Formula & Symmetry & Method & Remark & net magnetic moment μ [μB/atom] \\
\hline
monoclinic CrAuTe$_{4}$ & P2/m, No. 10 & PBEsol+SOC & not the ground state & 0.49 \\
monoclinic Ag$_{2}$AlCr$_{2}$S$_{6}$ & C2/m, No. 12 & r2SCAN & - & 0.00 \\
RuTa2O7F & Cmmm & r2SCAN & - & 0.00 \\
orthorhombic Ca$_{3}$Al$_{2}$GeAs & Imm2, No. 44 & r2SCAN & - & 0.00 \\
Mn3Co3Ga2 & Pmmm & r2SCAN & - & 1.92 \\
tetragonal Fe$_{3}$Ni$_{4}$Ga & P4/mmm, No. 123 & r2SCAN & - & 1.40 \\
orthorhombic LaCo$_{2}$SbN & Cmcm, No. 63 & r2SCAN & - & 0.00 \\
LiPuO4 & P21/c & r2SCAN & - & 0.00 \\
MgMnF6 & R-3 & r2SCAN+U & the magnetic order is undecided & 0.38 \\
monoclinic K$_{3}$MnF$_{6}$ & P2$_{1}$/c, No. 14 & r2SCAN+U & - & 0.40 \\
CdI2-type vanadium diiodide & - & r2SCAN+U+rVV10 & - & 0.00 \\
tetragonal MnNi$_{7}$ & P4/mmm, No. 123 & r2SCAN & - & 0.51 \\